KAs4O6Cl (P6/mmm), electrons | HSE06 with spin–orbit coupling | Seebeck coefficient at 900 K (doping 1e+18 per cm³): -738 μV/K | Seebeck coefficient at 900 K (doping 1e+19 per cm³): -540 μV/K | Seebeck coefficient at 900 K (doping 1e+20 per cm³): -344 μV/K | Seebeck coefficient at 900 K (doping 1e+21 per cm³): -163 μV/K
Ni2Al (Pnma, no. 62) | r²SCAN | plasma frequency: 4.03 eV | rms Fermi velocity: 3.33 ×10⁵ m/s | resistivity times mean free path: 11.8 ×10⁻¹⁶ Ω m² | lowest plasma frequency: 2.65 eV | highest plasma frequency: 5.20 eV | resistivity times mean free path along best axis: 8.75 ×10⁻¹⁶ Ω m²
BiScO4 (Cmmm, no. 65), (0 1 0) surface plane, top layer O, then BiScO2 | r²SCAN | outer atoms move out from slab middle (O): 0.04 Å
ordered Cd0.25Hg0.25Zn0.5Se (P3m1, no. 156) | Stillinger-Weber (force field) (remark: without LO-TO splitting) | highest zone-center phonon frequency: 321 cm-1